DFT results

compound, space group, theory, result
antifluorite rubidium selenide, "Fm-3m, cubic", PET-OMAD-S (machine-learned potential), volume of the unit cell (Z = 4) 502.7 Å³
tetragonal HfIrRhIn, "I-4m2, tetragonal", HSE, unit cell volume 133.5 Å³; number of formula units Z 2